Computed values

Crystal; Symmetry; System; Theory; Remark; Result
orthorhombic BaAl4S7; Pmn21, No. 31; at 300 K; r2SCAN; -; "phonon frequency below which 50% of the heat is carried for a grain size of 100 nm 136 cm⁻¹; phonon frequency below which 90% of the heat is carried for a grain size of 100 nm 413 cm⁻¹"
BaLuCuFeO5; P4mm; (103) surface, ending in half a plane of O over Ba, O and Fe, from the bulk band edges; r²SCAN+U; -; surface ionization energy 4.81 eV
K10SrSi12; I-43m; -; HSE06; -; "calculated smallest valence-to-conduction band separation at the same k-point 1.72 eV; calculated Eg^SOC 1.66 eV"
tetragonal RbLaMo2O8; P4/nnc, No. 126; -; r2SCAN; -; "root-mean-square displacement of Rb along one axis at 0 K 0.054 Å; root-mean-square displacement of La along one axis at 0 K 0.034 Å; root-mean-square displacement of Mo along one axis at 0 K 0.037 Å; root-mean-square displacement of O along one axis at 0 K 0.065 Å"
tetragonal CuFePb; P4/nmm, No. 129; -; PBEsol; -; "N(E) within ~0.2 eV of EF 0.603 states/eV per atom; near-EF spin polarization -31.86 %; Hill-averaged shear modulus GH 36.65 GPa; VRH-averaged elastic modulus E 97.43 GPa; elastic stiffness coefficient c11 135.5 GPa; elastic stiffness coefficient c12 107.6 GPa"
ZnCrSF5; P1; -; r²SCAN+U and HSE06; signs depend on the cell's orientation; "d21 1.4 pC/N; d22 -0.1 pC/N; d23 -1.2 pC/N; d24 2.9 pC/N; d25 -2.7 pC/N; d26 -5.9 pC/N"
monoclinic Cs3Ba2US6; C2/m, No. 12; -; r²SCAN+rVV10; -; "me* at 7° from [10−1] 4.0 m_e; me* at 2° from [101] 7.5 m_e; conduction-band effective mass along b 7.5 m_e"
cubic Sr2MgPtO6; Fm-3m, No. 225; -; r2SCAN; -; "N_4d(EF) of Sr in states/(eV·Sr atom) 0.063; N_5d(EF) of Pt in states/(eV·Pt atom) 1.03; N_2p(EF) of O in states/(eV·O atom) 0.33"
Ca2TiIr4Si3; P-4m2; -; r2SCAN; -; "absolute value of the nuclear quadrupole coupling constant of titanium 5.02 MHz; highest-frequency Ti NQR line 1.08 MHz"
monoclinic ScTaPt4; C2/m, No. 12; -; r2SCAN; -; E_form -0.91 eV per atom
monoclinic Ag2RuBr4F2; C2/m, No. 12; -; r²SCAN+rVV10; -; mean Ru spin magnetic moment including the spin polarization it induces 2 μB
Sc3NiCu2Al3; P-62m; -; r2SCAN; -; "ε″ (interband, 3 eV) 11; ε″ (interband, 5 eV) 8.1"
orthorhombic Sc5TiPd6; Immm, No. 71; -; r2SCAN; -; "electron occupation of the 3d subshell per scandium atom 1.7; centroid of the occupied Sc 3d PDOS (EF = 0) -2.48 eV; electron occupation of the 3d subshell per titanium atom 2.7; centroid of the occupied Ti 3d PDOS (EF = 0) -2.21 eV; electron occupation of the 4d subshell per palladium atom 9.3; centroid of the occupied Pd 4d PDOS (EF = 0) -3.78 eV"
SrAgGa; P-6m2; -; r2SCAN; -; "Ga-site Vzz 8.41 ×10²¹ V/m²; EFG asymmetry (Ga) 0.00; absolute value of the nuclear quadrupole coupling constant of gallium 34.8 MHz; highest-frequency Ga NQR line 17.4 MHz"
NaYPt6Au2B2; P6/mmm; (10-10) surface; r2SCAN; -; surface formation energy 1.44 J m⁻²
Ca2Au3Al; Fmmm; -; r2SCAN; -; "N_3d(EF) of Ca in states/(eV·Ca atom) 0.43; N_5d(EF) of Au in states/(eV·Au atom) 0.077; N_3p(EF) of Al in states/(eV·Al atom) 1.14"
Zn2SnO4 (001) [Imma] [spinel (100)]/InN (11-20) [P63mc]; -; -; r²SCAN+rVV10 with HSE06 band edges; -; "VBM of the film relative to the substrate -0.497 eV; CBM of the film relative to the substrate 1.63 eV"
tetragonal Sc2MgRh; P4/mmm, No. 123; -; r2SCAN; -; "absolute value of the nuclear quadrupole coupling constant of magnesium 2.32 MHz; highest-frequency Mg NQR line 0.695 MHz; Rh-site Vzz -1.83 ×10²¹ V/m²; EFG asymmetry (Rh) 0.00"
amorphous Sc0.8Zn0.2O1.4 on 4H-SiC; -; -; r2SCAN; a learned potential made the glass; "gate dielectric density 3.85 g/cc; high-frequency dielectric constant of the insulator 4.04"
tetragonal RbIr4GaAl2Si; P4/nmm, No. 129; -; r2SCAN; -; atomic volume 19.4 A^3/atom
rhombohedral Ba4PdO6; R-3c, No. 167; -; r2SCAN; -; "dNN(Pd–O) 2.08 Å; dNN(Ba–O) 2.61 Å"
tetragonal Be2SnSiP4; I-4, No. 82; positive charge carriers (holes); HSE06 + SOC; -; "thermoelectric power at 300 K and a carrier density of 1e+18 cm⁻³ 446 μV K⁻¹; thermoelectric power at 300 K and a carrier density of 1e+19 cm⁻³ 261 μV K⁻¹; thermoelectric power at 300 K and a carrier density of 1e+20 cm⁻³ 114 μV K⁻¹; thermoelectric power at 300 K and a carrier density of 1e+21 cm⁻³ 43 μV K⁻¹"
orthorhombic Mg3HgSe4; Pmn21, No. 31; substitutional fluorine on the selenium site (FSe), site 4b at 0.24 0.34 0.87, in the growth that favours it most; r²SCAN+rVV10 with HSE06 band edges; further charges may be stable; "defect formation energy ΔHD,q (q = +1, EF = EV) 0.15 eV; defect formation energy ΔHD,q (q = -1, EF = EV) 3.74 eV"
Ca2PtAs2; C2/m; -; r2SCAN; -; "mean Bader charge on calcium atoms 1.43 e; mean Bader charge on platinum atoms -1.10 e; mean Bader charge on arsenic atoms -0.88 e"
monoclinic Zr2Nb2Si3; C2/m, No. 12; -; r2SCAN; -; "density ρ 5.955 g/cc; average distance from each atom to its closest neighbor 2.509 Å; a 13.37 Å; lattice parameter b 3.705 Å; c-axis length 5.206 Å; β (conventional cell) 101.9 deg"
monoclinic Tl2Cu6Se3S; Cm, No. 8; -; PBEsol; -; E_form -0.18 eV per atom
hexagonal Sr2PtSi3; P6/mmm, No. 191; -; r²SCAN, from the optical spectrum; -; free-carrier plasma frequency ωp 3.14 eV
rhombohedral Ba2AgAu6Ga; R-3m, No. 166; -; r2SCAN; -; E_form -0.51 eV per atom
hexagonal Au3Cu2Zn3(10-10) surface; P-62m, No. 189; 12.1 Å film; HSE06; -; N(E) within ~0.2 eV of EF 0.253 states/eV per atom
tetragonal CaCu4P2; P42/mnm, No. 136; -; r2SCAN; -; bulk modulus B0 115 GPa
tetragonal GaCrWO6; P42nm, No. 102; -; HSE06; -; "calculated smallest valence-to-conduction band separation at the same k-point 3.04 eV; calculated Eg^SOC 2.99 eV"
orthorhombic CeY2Pb7; Cmmm, No. 65; -; r2SCAN; -; "electron occupation of the 5d subshell per cerium atom 2.2; centroid of the occupied Ce 5d PDOS (EF = 0) -2.58 eV; electron occupation of the 4f subshell per cerium atom 1.2; centroid of the occupied Ce 4f PDOS (EF = 0) -0.47 eV; electron occupation of the 4d subshell per yttrium atom 2.1; centroid of the occupied Y 4d PDOS (EF = 0) -2.05 eV"